Calculated properties

| compound | space group | theory | electron band mass [m_e] |
|---|---|---|---|
| monoclinic ordered Mg0.5Hg0.5S | P2_1/m | HSEsol | 0.23 |